| Crystal | Space group | Method | Electron–phonon coupling constant λ | Percentage of the electron-phonon coupling constant λ from the three lowest branches [%] | Superconducting transition temperature [K] | Superconducting critical temperature Tc (anisotropic calculation) [K] | Superconducting transition temperature from the McMillan formula [K] | Superconducting transition temperature from the Allen–Dynes formula [K] |
|---|---|---|---|---|---|---|---|---|
| AsPdSe | P2_13, no. 198 | r2SCAN | 0.49 | 14 | 1.1 | 1.2 | 1.3 | 1.3 |